## WLiCl6 (space group P1)
r2SCAN+U+rVV10 results
second-order elastic constant C44: 11.0 GPa
second-order elastic constant C55: 11.0 GPa
second-order elastic constant C66: 11.2 GPa
second-order elastic constant C14: 1.3 GPa
second-order elastic constant C15: -1.5 GPa
second-order elastic constant C16: -2.5 GPa

## Ce2AuP2O (space group P-1)
r2SCAN meta-GGA results
saturation magnetization: 0.19 T

## Mo2ScTlO8 (space group P-3m1)
r2SCAN meta-GGA results
remark: without LO-TO splitting
highest optical phonon frequency at Γ: 983 1/cm

## Sc11TiO16 (space group I4/mmm)
r2SCAN meta-GGA results
K0: 197 GPa

## KC6O3NH2Cl2 (space group P-1)
r2SCAN + spin-orbit coupling results
σ/τ (undoped, best-conducting axis, 900 K): 0.0017 ×10¹⁸ per Ω m s
σ/τ (no doping, second principal direction, T = 900 K): 0.00068 ×10¹⁸ per Ω m s

## Mg3Au6In (space group P21/m)
r2SCAN meta-GGA results
Drude plasma frequency: 5.91 eV
RMS Fermi velocity: 9.63 ×10⁵ m/s
resistivity–mean free path product (ρλ): 14.4 ×10⁻¹⁶ Ω m²
minimum plasma frequency: 5.25 eV
maximum Drude plasma frequency: 6.72 eV
ρλ product along the best axis: 11.3 ×10⁻¹⁶ Ω m²

## WO3 (space group Pbcn), electrons
HSE06 + spin-orbit coupling results
Seebeck coefficient α for a doping density of 1e+18/cm³ at 300 K: -493 μV/K
Seebeck coefficient α for a doping density of 1e+19/cm³ at 300 K: -302 μV/K
Seebeck coefficient α for a doping density of 1e+20/cm³ at 300 K: -143 μV/K
Seebeck coefficient α for a doping density of 1e+21/cm³ at 300 K: -25 μV/K

## LaRh6Ge4 (space group P-6m2), (20-21) surface, ending in Ge over 2 Ge
r2SCAN meta-GGA results
E_vac − EF: 4.44 eV

## CaV2O6 (space group C2/m)
r2SCAN meta-GGA results
formation energy from the elements: -2.81 eV per atom
experiment: formation enthalpy = -2329.3 kJ/mol (single crystal, 298 K)

## cubic Y3KF10
r2SCAN meta-GGA results
cv at 298 K: 0.612 J/g·K

## ordered LaTa0.5Nb1.5Ru2 (space group C222)
optB86b-vdW results
density of states within about 0.2 eV of the Fermi energy: 0.807 states/eV per atom

## IrYBa3O6 (space group R-3c), at T = 300 K
r2SCAN meta-GGA results
lattice component of thermal conductivity (κl): 5.9 W/m-K
isotopically pure κph: 5.9 W/m-K
lattice thermal conductivity of a polycrystal with 100 nm grains: 4.1 W/m-K
phonon thermal diffusivity Dph: 2.7 mm²/s
isochoric volumetric heat capacity: 2.18 MJ/(m³ K)
anharmonic phonon linewidth as a percentage of phonon frequency (weighted by heat capacity): 1.7

## Ba21Si2O5 (space group Fd-3m)
r2SCAN meta-GGA results
minimum barium–oxygen bond distance d_min: 2.66 Å
minimum barium–silicon bond distance d_min: 3.74 Å
Ba–Ba nearest-neighbor distance: 3.76 Å

## K4FrF5 (space group C2/m)
r2SCAN shifted to the HSE06 gap results
static index of refraction (electronic only): 1.45
high-frequency dielectric constant: 2.11
refractive index n (λ = 589 nm): 1.46
double refraction at long wavelengths: 0.007
Δn(589 nm): 0.007
constringence: 84

## In2ZnLu6 (space group P-62m)
r2SCAN meta-GGA results
calculated density: 9.558 g cm⁻³
avg. NN distance rNN: 3.071 Å
lattice parameter a: 8.491 Å
c-axis lattice parameter: 3.742 Å
⟨d⟩ from the Zn site to its 6 NNs: 2.902 Å

## F-43m GaP(100) on an I-42d ZnSiAs2(100) substrate, coincidence cell 2
HSE06 hybrid DFT results
remark: not checked against measurements
VBO (GaP − ZnSiAs2): -0.36 eV
CBO (GaP − ZnSiAs2): 0.17 eV

## Co4ZrMg (space group F-43m)
r2SCAN meta-GGA results
saturation magnetization: 0.76 T
spin polarization P at the Fermi energy: -56 %

## ordered Cd0.4Hg0.4Zn0.2Se (space group Imm2)
DFT (PBEsol) results
remark: without LO-TO splitting
highest optical phonon frequency at Γ: 203 1/cm

## C16H12Cl2O2 (space group P-1)
r2SCAN+rVV10 shifted to the HSE06 gap results
static index of refraction (electronic only): 1.78
high-frequency dielectric constant: 3.19
refractive index n (λ = 589 nm): 1.82
double refraction at long wavelengths: 0.213
Δn(589 nm): 0.242
constringence: 26

## Mo4RuNb (space group Cmm2)
DFT (PBEsol) results
lowest Γ-point phonon frequency excluding acoustic modes (imaginary reported as negative): -99.59 1/cm

## tribasic sodium phosphate (space group I-42m), lattice parameters set to Ag3PO4 values
HSE06+BSE results
binding energy of the first direct exciton: 1.297 eV
n(589 nm) with excitonic effects: 1.565
experiment: unstrained Na3PO4 (P-421c): refractive index = 1.493 (at 589 nm, least principal value)

## Cu2Sn (space group Fd-3m)
r2SCAN meta-GGA results
DOS(EF): 0.32 per eV per atom

## Ga2TeSe2 (space group Cc)
r2SCAN meta-GGA results
calculated density: 5.19 g cm⁻³
energy relative to competing phases: 41 meV/atom
cohesion energy: 3.18 eV per atom

## Cs2TeSe4 (space group C2/m)
HSE06 hybrid DFT results
calculated Eg: 1.66 eV

## Mo2Co3Rh3 (space group P-6m2)
r2SCAN + spin-orbit coupling results
Co orbital magnetic moment (spin quantization axis along c): 0.075 μB
Rh orbital magnetic moment (spin quantization axis along c): 0.006 μB
mL(Co) with spins along the a direction: 0.059 μB

## GaNiV4 (space group Cmmm)
r2SCAN meta-GGA results
lightness in the CIE L*a*b* color space: 78
a* value: 2
b* coordinate in CIELAB colour space: 0.00
chroma in the CIE L*a*b* colour space: 2

## AgHf6As2 (space group P-62m)
r2SCAN meta-GGA results
average imaginary part of the interband relative permittivity (800–2500 nm): 25

## alpha-cuprous aluminum chloride, Mg at the Al position (Mg_Al)
r2SCAN with HSE06 band edges results
remark: further charges may be stable
ε(0/-1) − Ev: 1.44 eV
Ec − ε(0/-1): 3.05 eV

## In11Ni6La5 (space group Cmmm)
r2SCAN meta-GGA results
second-order elastic constant C11: 133 GPa
second-order elastic constant C12: 47.4 GPa
second-order elastic constant C13: 57.3 GPa
second-order elastic constant C22: 128 GPa
second-order elastic constant C23: 55.3 GPa
second-order elastic constant C33: 138 GPa

## Mo3CsSe3 (space group P6_3/m)
HSE06 + spin-orbit coupling results
intrinsic Seebeck coefficient along the a axis at 300 K: 26 μV/K
intrinsic Seebeck coefficient along the a axis at 600 K: -1 μV/K
intrinsic Seebeck coefficient along the a axis at 900 K: -102 μV/K
intrinsic Scc(300 K): -1 μV/K
intrinsic Scc(600 K): -3 μV/K
intrinsic Scc(900 K): -4 μV/K

## CuLa4N2 (space group Cmcm)
r2SCAN meta-GGA results
saturation magnetization: 0.068 T
spin polarization P at the Fermi energy: 18 %

## P6_3/mmc Na3As(0001)/R-3m Ba3P2O8(0001) junction
r2SCAN+rVV10 results
work of interfacial separation: 0.684 J m-2
minimum distance across the interface d_min: 2.26 Å
interfacial dipole shift: 1.45 eV